{"formula": "HgCd2", "sg": "I4/mmm, tetragonal", "case": "(001) facet, t_film = 4.3 Å", "xc": "r2SCAN", "DOS within ~0.2 eV of EF [states/eV per atom]": 0.385}
{"formula": "Fr2RhF5", "sg": "P4/mmm, tetragonal", "case": "biaxial ε∥ = -3%, (001) plane", "xc": "LDA", "DOS within ~0.2 eV of EF [states/eV per atom]": 0.828, "spin polarization near EF [%]": -36.57, "maximum atom-resolved spin moment [Bohr magnetons]": 0.223}
{"formula": "Ti3NiRh2", "sg": "P4/mmm, tetragonal", "xc": "r2SCAN", "DOS within ~0.2 eV of EF [states/eV per atom]": 1.191}
{"formula": "Al2TeS", "sg": "P4/mmm, tetragonal", "case": "using the Ga2TeS cell parameters", "xc": "WC", "DOS within ~0.2 eV of EF [states/eV per atom]": 0.346, "mean Fermi velocity ⟨vF⟩ [10⁵ m/s]": 8.649}
{"formula": "WC-type zirconium monotelluride", "xc": "r2SCAN", "DOS within ~0.2 eV of EF [states/eV per atom]": 0.155, "mean Fermi velocity ⟨vF⟩ [10⁵ m/s]": 3.159}
{"formula": "YAlSi", "sg": "P-62m, hexagonal", "xc": "r2SCAN+SOC", "DOS within ~0.2 eV of EF [states/eV per atom]": 0.302}
{"formula": "NbMo7", "sg": "I4/mmm, tetragonal", "xc": "r2SCAN", "DOS within ~0.2 eV of EF [states/eV per atom]": 0.528}
{"formula": "SrAg2P4", "sg": "I4/mmm, tetragonal", "case": "using the SrPd2P4 cell parameters", "xc": "LAK", "DOS within ~0.2 eV of EF [states/eV per atom]": 0.348}